First-principles data

TiRuTe (space group F$\bar{4}$3m) was studied in DFT-r2SCAN, where its calculated least direct gap with spin-orbit coupling equals 1.63 eV. Within DFT-HSE06, the (110) face of praseodymium metaphosphate (PrP$_{3}$O$_{9}$) (space group C222$_{1}$) (PrO termination above 2 O, from the bulk band edges) (remark: 4f levels left out) is found to have a surface ionization energy of 7.73 eV.